rigid-ion Morse (force field) predicts that Ba2SnTiO6 in P4mm (remark: doubtful) has a volume of the unit cell (10 atoms) of 134.1 Å³ and a volume per atom of 13.41 Å³.

r²SCAN+rVV10 predicts that intermetallic Ni6In5Sn in R32 has a cell volume (hexagonal axes) of 612.8 Å³, a number of formula units Z of 3 and a volume per atom of 17.02 Å³.

PBE predicts that Au1 O2 Sb1 in P4mm has a unit cell volume of 61.98 Å³ and a number of formula units Z of 1.

r2SCAN gives Ni2Sn4Te in R-3m a unit cell volume (hexagonal axes, 42 atoms) of 961.8 Å³ and a volume per atom of 22.90 Å³.

HSE06 gives zirconium orthogermanate in P4/nbm a unit cell volume (Z = 2) of 122.9 Å³.

PBE+U predicts that BaSr3Mn4O12 in P-6m2 has a unit cell volume of 248.8 Å³, a number of formula units Z of 1 and a volume per atom of 12.44 Å³.

r2SCAN gives InWO4 (indium tungsten oxide) in Cmmm a unit-cell volume of 145.0 Å³ and a number of formula units Z of 2.

r²SCAN+rVV10 gives caesium trifluoride in R-3m a unit-cell volume (hexagonal axes, 12 atoms) of 222.0 Å³.

HSEsol gives LiMgP (lithium magnesium phosphide) in P-43m a conventional cell volume (12 atoms) of 214.6 Å³ and a volume per atom of 17.88 Å³.

r²SCAN+rVV10 predicts that Cu2AlSe3 (copper aluminum selenide) in Cc has a cell volume V (Z = 4) of 502.8 Å³.

LDA predicts that CSi3 in P-6m2 has a cell volume of 114.1 Å³ and a number of atoms in the cell of 8.

revPBE predicts that InNiPdSn in P3m1 has a volume of the unit cell (Z = 1) of 85.80 Å³.

PBEsol gives Y2Hf2N3 (yttrium hafnium nitride) in C2/m a unit cell volume (14 atoms) of 207.2 Å³.

MACE-MPA-0 (machine-learned potential) gives Mn3S4 in Fd-3m a volume of the conventional unit cell (56 atoms) of 953.6 Å³.

r2SCAN predicts that calcium metatantalate in R32 has a unit cell volume (hexagonal axes, 27 atoms) of 352.9 Å³ and a volume per atom of 13.07 Å³.

r2SCAN predicts that intermetallic MgPt5 in Cmmm has a cell volume V of 182.4 Å³, a number of atoms in the cell of 12 and a volume per atom of 15.20 Å³.

r²SCAN+rVV10 gives NiNbO3 (nickel niobium oxide) in P-1 a cell volume V of 107.2 Å³ and a number of formula units Z of 2.

HSE06 predicts that intermetallic FePdNi in I4mm has a unit cell volume of 78.01 Å³ and a number of formula units Z of 2.

r2SCAN predicts that Al2 Cu2 Mg1 Ni1 Zr3 in Amm2 has a volume of the unit cell of 302.2 Å³ and a number of formula units Z of 2.

MS-PBEl gives Ta2WB6 (tantalum tungsten boride) in R-3m a cell volume V (hexagonal axes) of 243.9 Å³ and a number of formula units Z of 3.

LAK gives NaZnP (sodium zinc phosphide) in P63/mmc a conventional cell volume of 121.8 Å³ and a number of atoms in the cell of 6.

r2SCAN predicts that KNa3S4 (potassium sodium sulfide) in P-6m2 has a unit cell volume of 197.0 Å³ and a number of formula units Z of 1.

PBEsol predicts that O1 S1 Yb2 in P4/mmm has a volume of the conventional unit cell (4 atoms) of 70.08 Å³ and a volume per atom of 17.52 Å³.

r2SCAN predicts that cubic ruthenium ditelluride has a unit cell volume (Z = 4) of 267.4 Å³.